DFT results

Compound & Symmetry & Theory & E$_{hull}$ [meV atom⁻¹] & Cohesion energy [eV/atom] & Density of states at the Fermi energy [per eV per atom] & γ$_{band}$ [mJ/(mol K²)] & Density ρ [g/cm³] \\
\hline
BaTi2As2 & I4/mmm & r2SCAN & 80 & 4.50 & 0.80 & 9.45 & 5.38 \\